Computed values

Formula & Space group & Method & Unit cell volume [Å³] & Number of atoms in the cell \\
\hline
SiGe & P21 & MACE-MPA-0 (machine-learned potential) & 237.0 & 12 \\